Cs24SrPr7O24 in Cm, (110) surface by DFT (r2SCAN) -> specific surface energy 0.2 J/m²
RbK2NbO4 (100) in I-42m, no. 121, film 5.9 angstroms in thickness by HISS (remark: doubtful: it includes the strain energy of another functional's geometry) -> specific surface energy 0.3 J/m²
Y2FeRh3 in P63/mmc, (10-11) surface by DFT (r2SCAN) -> specific surface energy 1.7 J/m²
BaIn2Ga (010) in Amm2, no. 38, film 5.0 angstroms in thickness by DFT (r2SCAN) -> specific surface energy 0.5 J/m²
BiCu3Fe4O12 (111) in Im-3, no. 204 by r²SCAN+U (remark: may be polar) -> specific surface energy 1.3 J/m²
K7NaSn8O12 (0001) in R32, no. 155 by DFT (r2SCAN) (remark: may be polar) -> specific surface energy 0.3 J/m²
SrMg4Au in Pmma, (100) surface, ending in half a plane of Mg over Mg and SrMgAu by DFT (r2SCAN) -> specific surface energy 0.8 J/m²
Cs2SnCl4 in I4/mmm, (112) surface by r²SCAN+rVV10 -> specific surface energy 0.2 J/m²
Cr3Co2SiC (100) in Fd-3m, no. 227 by DFT-PBEsol -> specific surface energy 3.2 J/m²
Hf5Ge3N (10-11) in P63/mcm, no. 193 by DFT (r2SCAN) -> specific surface energy 2.0 J/m²
La7ScTa8O8N16 (012) in P1, no. 1 by DFT (r2SCAN) -> specific surface energy 1.4 J/m²
MgHfN2 (100) in I41/amd, no. 141, MgHfN2 termination above MgHfN2 by DFT (r2SCAN) -> specific surface energy 1.4 J/m²
Cu2GaAlS4 (110) in I-4, no. 82 by DFT (r2SCAN) -> specific surface energy 0.6 J/m²
AgTaO3 in P4/mbm, (100) surface, ending in O over AgTaO by DFT (r2SCAN) -> specific surface energy 1.1 J/m²
Hf2ZrTaSi2 (110) in Fmm2, no. 42, film 8.9 angstroms in thickness by MACE-MPA-0 (machine-learned potential) -> specific surface energy 2.0 J/m²
HgCdTe2 (010) in Pna21, no. 33 by r²SCAN+rVV10 -> specific surface energy 0.3 J/m²
cubic GeTe in Fm-3m, (111) surface by r²SCAN+rVV10 -> specific surface energy 0.4 J/m²
ScZrTi (11-20) in P-6m2, no. 187 by r²SCAN+rVV10 -> specific surface energy 1.8 J/m²
W26C27 (10-11) in P-6m2, no. 187 by DFT (r2SCAN) -> specific surface energy 3.7 J/m²
In3BiSe (100) in P21/m, no. 11, film 13.0 angstroms in thickness by DFT-PBEsol -> specific surface energy 0.4 J/m²